Computed values

| Compound | Space group | Case | Theory | Remark | Result |
|---|---|---|---|---|---|
| SrIr6In12 | No. 166 | - | r²SCAN | - | average interband contribution to Im(ε) in the 800–2500 nm range 33 |
| zinc-blende beryllium selenide | - | -2% (111) biaxial strain | GGA-PBEsol | - | me* 0.33 mₑ |
| Zr2PtGe2 | No. 12 | - | r²SCAN | - | DOS at EF with SOC 0.34 per eV per atom |
| VPd14Zn | No. 123 | - | r²SCAN | - | magnetic moment 0.03 μB/atom |
| Sc3Hf2ZrIr6 | No. 65 | - | r²SCAN+SOC | - | cell volume per atom 17.1 Å³ per atom |
| HfSe2S | No. 11 | - | r²SCAN+D4 | - | interlayer sliding barrier 2.17 meV/Å² |
| ReSi2O3(PO4)3 | P-1 | - | r²SCAN | - | energy above the convex hull 0.0 meV/atom; E_coh 5.68 eV atom⁻¹; density 3.40 g/cm³; formation enthalpy with spin-orbit coupling -2.361 eV atom⁻¹ |
| BaSrBiMgO6 | No. 216 | - | r²SCAN | - | DOS at EF with SOC 0.50 per eV per atom |
| CuFe(CO3)2 | No. 5 | - | r²SCAN+U+rVV10 | - | density 3.90 g/cm³; ΔE vs. competing phases 79 meV/atom |
| TiCoGe | P-62m | - | r²SCAN | - | bulk modulus 170 GPa |
| enargite-type copper(I) tetrathiophosphate | - | biaxially strained by +1.6% in the (001) plane, cell otherwise fixed | r²SCAN+D4 | - | calculated minimum direct energy gap 1.300 eV |
| rutile (titania) | - | complex of Mg at the Ti position and Nb at the Ti position | HSE | sensitive to the host's soft mode | net spin magnetic moment ms at defect charge -1 0 μ_B |
| Sr2ZnAl4Si3 | No. 115 | - | r²SCAN | - | heat of formation -0.26 eV atom⁻¹ |
| NaN3 | R-3m | (10-10) surface, 6.3 Å film | HSE | - | E_surf 0.33 J m⁻² |
| FeOsO4 | No. 109 | - | r²SCAN+U | - | heat of formation -1.43 eV atom⁻¹ |
| Dy3SbO3 | No. 12 | - | r²SCAN | - | conduction-band effective mass at 4° from [101] 1.6 mₑ; me* along b 2.5 mₑ; conduction-band effective mass at 3° from [10−1] 9.3 mₑ |